Task: estimate the EAM (force field) result for WMo11 in Immm, orthorhombic.
Answer: conventional cell volume 376.1 Å³ and number of atoms in the cell 24

Q: What does PBEsol give for PtPdIn in C2/m?
A: The volume of the conventional unit cell is 195.4 Å³ and the number of atoms in the cell is 12.